Computed values

Compound, Symmetry, Method, Total spin moment per formula unit [μB]
AlSiZr4, P4/mcc, r2SCAN meta-GGA, 0.00
In4TiGe3O14, P21, r2SCAN meta-GGA, 0.00